DFT results

With r2SCAN+U, we obtain for LaCr(PO4)2 (space group P-3) a La-projected ⟨ωph⟩ of 103 cm⁻¹, a Cr-projected ⟨ωph⟩ of 334 cm⁻¹, a P-projected ⟨ωph⟩ of 651 cm⁻¹ and an O-projected ⟨ωph⟩ of 515 cm⁻¹.

With r2SCAN+rVV10, we obtain for C₄H₁₄MnN₈O₆ (space group P1̄) a Mn-projected ⟨ωph⟩ of 177 cm⁻¹, a C-projected ⟨ωph⟩ of 906 cm⁻¹, an O-projected ⟨ωph⟩ of 391 cm⁻¹, a N-projected ⟨ωph⟩ of 706 cm⁻¹ and a H-projected ⟨ωph⟩ of 1675 cm⁻¹.

With r2SCAN+rVV10, we obtain for LaAg₃(CN)₆·3H₂O (space group P6₃/mcm) an Ag-projected ⟨ωph⟩ of 96 cm⁻¹, a La-projected ⟨ωph⟩ of 136 cm⁻¹, a C-projected ⟨ωph⟩ of 634 cm⁻¹, an O-projected ⟨ωph⟩ of 380 cm⁻¹, a N-projected ⟨ωph⟩ of 528 cm⁻¹ and a H-projected ⟨ωph⟩ of 1623 cm⁻¹.

With r2SCAN, we obtain for kyanite-type Al₂GeO₅ an Al-projected ⟨ωph⟩ of 425 cm⁻¹, a Ge-projected ⟨ωph⟩ of 314 cm⁻¹ and an O-projected ⟨ωph⟩ of 533 cm⁻¹.

With r2SCAN+rVV10, we obtain for C₁₀H₁₈MnN₂O₈ (space group P2₁/c) a N-projected ⟨ωph⟩ of 777 cm⁻¹, a H-projected ⟨ωph⟩ of 1664 cm⁻¹, a Mn-projected ⟨ωph⟩ of 181 cm⁻¹, a C-projected ⟨ωph⟩ of 840 cm⁻¹ and an O-projected ⟨ωph⟩ of 452 cm⁻¹.

With r2SCAN, we obtain for As1 La1 Pd1 (space group P6₃/mmc) a La-projected ⟨ωph⟩ of 98 cm⁻¹, a Pd-projected ⟨ωph⟩ of 106 cm⁻¹ and an As-projected ⟨ωph⟩ of 151 cm⁻¹.

Calculations on Ba(BrO3)2 (space group Fdd2) with r2SCAN yield a Ba-projected ⟨ωph⟩ of 94 cm⁻¹, a Br-projected ⟨ωph⟩ of 252 cm⁻¹ and an O-projected ⟨ωph⟩ of 385 cm⁻¹.

Calculations on RbFe3(SeO4)2(OH)6 (space group R-3m) with r2SCAN+U yield a Rb-projected ⟨ωph⟩ of 103 cm⁻¹, a Fe-projected ⟨ωph⟩ of 245 cm⁻¹, a H-projected ⟨ωph⟩ of 1656 cm⁻¹, a Se-projected ⟨ωph⟩ of 336 cm⁻¹ and an O-projected ⟨ωph⟩ of 436 cm⁻¹.

Calculations on CaIrTeO6 (space group P-31c) with r2SCAN yield a Ca-projected ⟨ωph⟩ of 202 cm⁻¹, an Ir-projected ⟨ωph⟩ of 197 cm⁻¹, a Te-projected ⟨ωph⟩ of 242 cm⁻¹ and an O-projected ⟨ωph⟩ of 462 cm⁻¹.

With r2SCAN+U, we obtain for VP2O7 (space group P21) a V-projected ⟨ωph⟩ of 325 cm⁻¹, a P-projected ⟨ωph⟩ of 633 cm⁻¹ and an O-projected ⟨ωph⟩ of 527 cm⁻¹.

Calculations on B1 Br1 Mg2 N2 (space group C2/c) with r2SCAN yield a Mg-projected ⟨ωph⟩ of 275 cm⁻¹, a B-projected ⟨ωph⟩ of 778 cm⁻¹, a N-projected ⟨ωph⟩ of 592 cm⁻¹ and a Br-projected ⟨ωph⟩ of 100 cm⁻¹.

With r2SCAN, we obtain for Cr1 Mg2 N3 (space group Cmc2₁) a Mg-projected ⟨ωph⟩ of 305 cm⁻¹, a Cr-projected ⟨ωph⟩ of 360 cm⁻¹ and a N-projected ⟨ωph⟩ of 524 cm⁻¹.

Calculations on Na1 S4 Si1 Y1 (space group P2₁) with r2SCAN yield a Na-projected ⟨ωph⟩ of 107 cm⁻¹, an Y-projected ⟨ωph⟩ of 138 cm⁻¹, a Si-projected ⟨ωph⟩ of 402 cm⁻¹ and a S-projected ⟨ωph⟩ of 241 cm⁻¹.

Calculations on Ba3 Bi1 Na1 O6 (space group R3̄c) with r2SCAN yield a Na-projected ⟨ωph⟩ of 194 cm⁻¹, a Ba-projected ⟨ωph⟩ of 105 cm⁻¹, a Bi-projected ⟨ωph⟩ of 158 cm⁻¹ and an O-projected ⟨ωph⟩ of 329 cm⁻¹.

With r2SCAN, we obtain for GdCuO3 (space group Pnma) a centroid of the phonon DOS of 332 cm⁻¹, a Debye characteristic temperature from the first moment of the phonon spectrum of 637 K, a max. phononic bandgap width of 0 cm⁻¹, a ZPE of 61.8 meV atom⁻¹ and a cV(298 K) of 0.366 J/g·K.

Calculations on Au1 La1 (space group Pnma) with r2SCAN yield a La-projected ⟨ωph⟩ of 89 cm⁻¹ and an Au-projected ⟨ωph⟩ of 67 cm⁻¹.

With r2SCAN, we obtain for NaBaP3O9 (space group P212121) a Na-projected ⟨ωph⟩ of 176 cm⁻¹, a Ba-projected ⟨ωph⟩ of 97 cm⁻¹, a P-projected ⟨ωph⟩ of 630 cm⁻¹ and an O-projected ⟨ωph⟩ of 519 cm⁻¹.

Calculations on Mn2 O3 Pr2 Se2 (space group I4/mmm) with r2SCAN yield a Pr-projected ⟨ωph⟩ of 134 cm⁻¹, a Mn-projected ⟨ωph⟩ of 151 cm⁻¹, an O-projected ⟨ωph⟩ of 384 cm⁻¹ and a Se-projected ⟨ωph⟩ of 124 cm⁻¹.

Calculations on Pr2BC (space group C2/m) with r2SCAN+rVV10 yield a Pr-projected ⟨ωph⟩ of 110 cm⁻¹, a B-projected ⟨ωph⟩ of 565 cm⁻¹ and a C-projected ⟨ωph⟩ of 505 cm⁻¹.

Calculations on 1T-ZrSe2 (space group P-3m1) with r2SCAN+rVV10 yield a Zr-projected ⟨ωph⟩ of 149 cm⁻¹ and a Se-projected ⟨ωph⟩ of 148 cm⁻¹.

Calculations on O2 S1 Tm2 (space group P3̄m1) with r2SCAN yield a Tm-projected ⟨ωph⟩ of 139 cm⁻¹, an O-projected ⟨ωph⟩ of 439 cm⁻¹ and a S-projected ⟨ωph⟩ of 253 cm⁻¹.

Calculations on ordered In₀.₅Al₀.₅BO₃ (space group R3̄) with r2SCAN yield an In-projected ⟨ωph⟩ of 169 cm⁻¹, an Al-projected ⟨ωph⟩ of 408 cm⁻¹, a B-projected ⟨ωph⟩ of 915 cm⁻¹ and an O-projected ⟨ωph⟩ of 550 cm⁻¹.

With r2SCAN, we obtain for Ga2 Ge1 Se1 (space group I4̄2d) a Ga-projected ⟨ωph⟩ of 159 cm⁻¹, a Ge-projected ⟨ωph⟩ of 188 cm⁻¹ and a Se-projected ⟨ωph⟩ of 147 cm⁻¹.

With r2SCAN+rVV10, we obtain for CdInSbS (space group R3m) a Cd-projected ⟨ωph⟩ of 86 cm⁻¹, an In-projected ⟨ωph⟩ of 124 cm⁻¹, a Sb-projected ⟨ωph⟩ of 129 cm⁻¹ and a S-projected ⟨ωph⟩ of 217 cm⁻¹.